We ran PBEsol on Ta₂CrS₅Se in Cm and found that its total magnetic moment is 2.00 μB per formula unit.

We ran optB88-vdW+SOC on TiCo₄Ag₃ in I4/mmm (remark: another spin order may be lower) and found that its magnetic moment is 4.60 μB per formula unit.

When LaMn₄Al₈ in I4/mmm is calculated with PBEsol (remark: other calculations of this phase find no net moment), the net moment is 8.39 μB/formula unit.

When spinel manganese dioxide is calculated with r2SCAN (remark: other calculations of this phase find no net moment), the net moment per formula unit is 3.00 μB.

We ran r2SCAN on Y3CoO in Pnma and found that its magnetic moment per formula unit is 0.00 μB.

We ran r2SCAN+rVV10 on Ba3AlP3 in Cmce and found that its magnetic moment per formula unit is 0.00 μB.

We ran HSE06 on pyrochlore Lu₂V₂O₇ and found that its total spin moment is 2.00 μB/formula unit.

When Cs₆LiTl₅Sn₇ in P1 is calculated with r2SCAN, the total spin moment is 0.00 μB per formula unit.

When Be₃Sc₂O₃(BO₃)₂ in P3 is calculated with r2SCAN, the net magnetic moment is 0.00 μB/formula unit.

When NaCrSi2O6 in C2/c is calculated with LDA (remark: in its own antiferromagnetic order), the net magnetic moment is 0.00 μB per formula unit.

When YRe2FeO8 in P2/c is calculated with r2SCAN (remark: another spin order may be lower), the magnetic moment per formula unit is 1.00 μB.

We ran r2SCAN+U on CoCrO₃ in R3̄ and found that its magnetic moment is 0.00 μB/formula unit.

When Cd₃₁Be₈RhTe₄₀ in P1 is calculated with r2SCAN+rVV10, the magnetic moment is 0.00 μB/formula unit.

When BaLa5Ir3 in P-6m2 is calculated with r2SCAN, the total magnetic moment per formula unit is 0.00 μB.

We ran r2SCAN+rVV10 on MgCd₂S₃ in Cmc2₁ and found that its total spin moment is 0.00 μB/formula unit.

We ran r2SCAN+rVV10 on MnNi₃Be₄ in R3̄m and found that its total magnetic moment is 0.00 μB/formula unit.

When CoPb2 in Fddd is calculated with r2SCAN (remark: another spin order may be lower), the total spin moment is 1.42 μB/formula unit.

We ran r2SCAN+rVV10 on NaLiAs₂Se₄ in Pc and found that its net magnetic moment is 0.00 μB/formula unit.

When Sr2Pb3 in P4/mbm is calculated with r2SCAN, the total magnetic moment is 0.00 μB/formula unit.

We ran r2SCAN+rVV10 on NiNbN2 in C2/m (remark: the magnetic order is undecided) and found that its net magnetic moment per f.u. is 1.0 μ_B.

We ran r2SCAN on strontium tantalum oxynitride (SrTaO₂N) in P4/mbm and found that its total magnetic moment is 0.00 μB per formula unit.

When AgRuAu₂ in I4̄m2 is calculated with PBEsol (remark: another spin order may be lower), the total spin moment is 1.68 μB per formula unit.

We ran r2SCAN+rVV10 on MgGa₂Al₄SiN₈ in Pm and found that its magnetic moment per formula unit is 0.00 μB.

When Sr2(O2)F2 in C2/m is calculated with HSE06+D3, the magnetic moment is 0.00 μB per formula unit.